crystal, symmetry, functional, result
monoclinic ScTaGa₂Si₂, "C2, monoclinic", PET-OMAD-S (machine-learned potential), conventional cell volume 191.1 Å³; number of formula units Z 2
monoclinic ordered Ge₁.₅Si₁.₅N₄, "Cc, monoclinic", GGA-PBE, conventional cell volume (56 atoms) 655.5 Å³; volume per atom 11.71 Å³
rock-salt LuSe, "Fm3̄m, cubic", GGA-PBE, conventional cell volume (Z = 4) 179.2 Å³
half-Heusler FeTiTe, -, r²SCAN, conventional cell volume (Z = 4) 199.6 Å³; volume per atom 16.63 Å³
wurtzite CdTe, P63mc, r2SCAN+D3(BJ), conventional cell volume 138.9 Å³; number of atoms in the cell 4
hexagonal Sc₂Mg₂Zr₄Nb₂Al₉, "P6̄m2, hexagonal", r²SCAN, conventional cell volume (Z = 1) 351.1 Å³
Bi4SeS2, R-3m, r2SCAN+rVV10, conventional cell volume (hexagonal axes) 611.7 Å³; number of formula units Z 3
CsRbPdH4, P-4n2, BLYP, conventional cell volume (14 atoms) 351.2 Å³; volume per atom 25.09 Å³